Calculated properties

compound & symmetry & case & theory & remark & result \\
\hline
Ti3Co5B2 & P4/mbm & (100) surface, ending in Ti over Co, Co, Ti, B, Co, TiCo and Co and, on the other side, ending in B over Co & r2SCAN & - & mean specific surface energy 2.84 J/m²; mean direction-averaged surface stress (tensile positive) 3.0 N/m \\
orthorhombic ordered LaGa$_{0.5}$Al$_{0.5}$ & Amm2 & - & r2SCAN & metallic, and in good metals electrons carry most of the heat & Pugh ratio (K/G) 2.94; longitudinal wave velocity 3.51 km s⁻¹; transverse sound velocity 1.70 km s⁻¹; mean sound speed 1.91 km s⁻¹; Debye temperature 185 K; κ$_{ph}$,min 0.41 W m-1 K-1 \\
orthorhombic magnesium vanadium nitride (Mg$_2$VN$_3$) & Cmc2$_1$ & oxygen substituting for nitrogen, Wyckoff position 8b at (0.15, 0.18, 0.58) & r2SCAN with HSE06 band edges & further charges may be stable & zero-phonon transition energy for hole capture by the q = 0 defect 2.29 eV; relaxation energy for hole capture in charge state 0 0.54 eV; ⟨ħω⟩ (h⁺ capture, initial q = 0) 87 meV; Huang–Rhys factor (lower bound) for hole capture in the 0 charge state 6.2; ΔE$_b$ (classical, nonradiative hole capture, q = 0) 1.41 eV; free-to-bound emission peak (radiative hole capture, initial q = 0) 1.75 eV \\
cubic NbRuSb(110)/monoclinic Cu$_2$SiSe$_3$(010) junction & - & - & r2SCAN+rVV10 & - & interface separation energy 1.81 J/m²; minimum distance across the interface d$_{min}$ 2.32 angstrom; dipole-induced potential shift at the interface -0.805 eV \\
rhombohedral ZnSnF$_6$(01$\bar{1}$2)/cubic TlBr(110) junction & - & - & r2SCAN+rVV10 with HSE06 band edges & - & ΔE$_v$ (ZnSnF$_6$ relative to TlBr) -5.11 eV; ΔE$_c$ (ZnSnF$_6$ relative to TlBr) -0.64 eV \\
Ti2MoAl3 & P2/m & - & HISS & - & volume per atom 15.5 A^3/atom \\
LaFeMnSi2 & I-4m2 & - & HSE06 & - & magnetic moment 1.38 μ_B/atom \\
amorphous germanium-selenium (46 at.% Ge and 54 at.% Se) & - & - & r2SCAN+rVV10 & a learned potential made the glass & isochoric specific heat capacity from harmonic phonons at 500 K 0.322 J/g·K; isochoric specific heat capacity from harmonic phonons at 600 K 0.324 J/g·K \\
monoclinic YFeGa$_4$ intermetallic & P2$_1$/m & - & r2SCAN & - & electron occupation of the 4d subshell per yttrium atom 2.2; occupied Y 4d band center relative to the Fermi level -2.71 eV; electron occupation of the 3d subshell per iron atom 6.9; occupied Fe 3d band center relative to the Fermi level -2.28 eV; electron occupation of the 4s subshell per gallium atom 1.1; occupied Ga 4s band center relative to the Fermi level -6.50 eV \\
BaIrNiCu & R3m & +0.8% biaxial strain in the (0001) plane & r2SCAN & - & wavenumber of the lowest-lying optical phonon at the Brillouin zone centre (negative if imaginary) 46.08 cm⁻¹ \\
LiS & P63/mmc & - & r2SCAN & - & heat of formation -1.10 eV atom⁻¹ \\
cubic Ag3 F1 O4 S1 & P$\bar{4}$3m & - & PBEsol & - & volume per atom 13.6 A^3/atom \\
hexagonal dysprosium cobalt telluride (Dy$_6$CoTe$_2$) & P$\bar{6}$2m & - & r2SCAN+rVV10 & - & heat of formation -0.76 eV atom⁻¹ \\
trigonal ordered CdSe$_{0.5}$Te$_{0.5}$ & P3m1 & - & r2SCAN & - & compression modulus 45 GPa \\
orthorhombic CaCl2 & Pnnm & - & r2SCAN+rVV10 & - & mean Ca on-site force constant 95 N/m; mean Cl on-site force constant 57 N/m \\
tetragonal Ti$_2$ZnIn intermetallic & P4/mmm & - & PBEsol & - & density ρ 6.89 g/cm^3; formation energy ΔE$_{cp}$ relative to the most competing phases 2 meV/atom; total density of states (TDOS) at E$_F$ 1.00 per eV per atom \\